{"formula": "Ag3GeSe2S2", "sg": "C2, monoclinic", "case": "calculated at 300 K", "xc": "r²SCAN", "median free path (heat carriers) [nm]": 26, "median speed (heat carriers) [km/s]": 1.4, "median lifetime (heat carriers) [ps]": 19}
{"formula": "CuP4Se4I", "sg": "Cmce", "case": "at 300 K", "xc": "r²SCAN+rVV10", "median free path (heat carriers) [nm]": 11, "median speed (heat carriers) [km/s]": 1.3, "median lifetime (heat carriers) [ps]": 9.5}
{"formula": "alpha-Li5GaO4", "case": "calculated at 600 K", "xc": "r²SCAN", "median free path (heat carriers) [nm]": 19, "median speed (heat carriers) [km/s]": 3.9, "median lifetime (heat carriers) [ps]": 3.7}
{"formula": "AsPO5", "sg": "P2_12_12_1, orthorhombic", "case": "calculated at 600 K", "xc": "r²SCAN", "median free path (heat carriers) [nm]": 14, "median speed (heat carriers) [km/s]": 4.0, "median lifetime (heat carriers) [ps]": 4.0}
{"formula": "CuCo3(PO4)4", "sg": "Pm", "case": "at 600 K", "xc": "r²SCAN+U", "median free path (heat carriers) [nm]": 7.5, "median speed (heat carriers) [km/s]": 3.1, "median lifetime (heat carriers) [ps]": 2.0}
{"formula": "NaGaCr2O8", "sg": "C2/m, monoclinic", "case": "calculated at 300 K", "xc": "r²SCAN", "median free path (heat carriers) [nm]": 8.5, "median speed (heat carriers) [km/s]": 2.6, "median lifetime (heat carriers) [ps]": 3.0}
{"formula": "RbLa2NbO6", "sg": "C2/m, monoclinic", "case": "calculated at 600 K", "xc": "r²SCAN", "median free path (heat carriers) [nm]": 16, "median speed (heat carriers) [km/s]": 2.6, "median lifetime (heat carriers) [ps]": 5.3}
{"formula": "L12 TaRh3", "case": "calculated at 600 K", "xc": "r²SCAN", "median free path (heat carriers) [nm]": 13, "median speed (heat carriers) [km/s]": 1.8, "median lifetime (heat carriers) [ps]": 6.7}
{"formula": "Sr4HfO6", "sg": "R-3c, rhombohedral", "case": "calculated at 600 K", "xc": "r²SCAN", "median free path (heat carriers) [nm]": 8.4, "median speed (heat carriers) [km/s]": 2.5, "median lifetime (heat carriers) [ps]": 2.8}
{"formula": "ZnNiFeF6", "sg": "P4_2nm, tetragonal", "case": "calculated at 300 K", "xc": "r²SCAN+U", "median free path (heat carriers) [nm]": 19, "median speed (heat carriers) [km/s]": 2.8, "median lifetime (heat carriers) [ps]": 6.1}
{"formula": "Cu3Au-type NbIr3", "case": "calculated at 300 K", "xc": "r²SCAN", "median free path (heat carriers) [nm]": 43, "median speed (heat carriers) [km/s]": 1.9, "median lifetime (heat carriers) [ps]": 26}
{"formula": "AlB2", "sg": "P6/mmm", "case": "at 300 K", "xc": "r²SCAN", "median free path (heat carriers) [nm]": 13, "median speed (heat carriers) [km/s]": 8.1, "median lifetime (heat carriers) [ps]": 1.8}
{"formula": "ZrCl3", "sg": "C2/m, monoclinic", "case": "calculated at 600 K", "xc": "r²SCAN+rVV10", "median free path (heat carriers) [nm]": 11, "median speed (heat carriers) [km/s]": 2.1, "median lifetime (heat carriers) [ps]": 4.5}
{"formula": "SrB2C2", "sg": "I4/mcm", "case": "at 300 K", "xc": "r²SCAN", "median free path (heat carriers) [nm]": 33, "median speed (heat carriers) [km/s]": 6.6, "median lifetime (heat carriers) [ps]": 4.7}
{"formula": "PdGaCrO6", "sg": "P42nm", "case": "at 600 K", "xc": "r²SCAN", "median free path (heat carriers) [nm]": 27, "median speed (heat carriers) [km/s]": 4.3, "median lifetime (heat carriers) [ps]": 6.0}
{"formula": "Na3Li3Sc2F12 garnet", "case": "calculated at 300 K", "xc": "r²SCAN", "median free path (heat carriers) [nm]": 6.4, "median speed (heat carriers) [km/s]": 2.6, "median lifetime (heat carriers) [ps]": 2.3}
{"formula": "GeSeS", "sg": "P2_1/c, monoclinic", "case": "calculated at 300 K", "xc": "r²SCAN+rVV10", "median free path (heat carriers) [nm]": 28, "median speed (heat carriers) [km/s]": 1.6, "median lifetime (heat carriers) [ps]": 16}
{"formula": "Pr2SiO4Te", "sg": "Pbcm", "case": "at 600 K", "xc": "r²SCAN", "median free path (heat carriers) [nm]": 7.9, "median speed (heat carriers) [km/s]": 2.1, "median lifetime (heat carriers) [ps]": 3.5}
{"formula": "CaSnS2F", "sg": "P4/nmm, tetragonal", "case": "calculated at 600 K", "xc": "r²SCAN+rVV10", "median free path (heat carriers) [nm]": 4.8, "median speed (heat carriers) [km/s]": 2.6, "median lifetime (heat carriers) [ps]": 1.6}
{"formula": "MnScIrO6", "sg": "P-31c, trigonal", "case": "calculated at 300 K", "xc": "r²SCAN+U", "median free path (heat carriers) [nm]": 29, "median speed (heat carriers) [km/s]": 3.4, "median lifetime (heat carriers) [ps]": 8.3}
{"formula": "marcasite-type RuN2", "case": "calculated at 600 K", "xc": "r²SCAN", "median free path (heat carriers) [nm]": 28, "median speed (heat carriers) [km/s]": 4.0, "median lifetime (heat carriers) [ps]": 6.3}
{"formula": "Sr2BiMnS5", "sg": "Cmc2_1, orthorhombic", "case": "calculated at 300 K", "xc": "r²SCAN", "median free path (heat carriers) [nm]": 10, "median speed (heat carriers) [km/s]": 1.9, "median lifetime (heat carriers) [ps]": 5.1}
{"formula": "ZnMnTi2O6", "sg": "R3, rhombohedral", "case": "calculated at 600 K", "xc": "r²SCAN+U", "median free path (heat carriers) [nm]": 15, "median speed (heat carriers) [km/s]": 3.8, "median lifetime (heat carriers) [ps]": 3.2}
{"formula": "KPr(SO4)2", "sg": "P-1", "case": "at 300 K", "xc": "r²SCAN", "median free path (heat carriers) [nm]": 10, "median speed (heat carriers) [km/s]": 2.4, "median lifetime (heat carriers) [ps]": 3.5}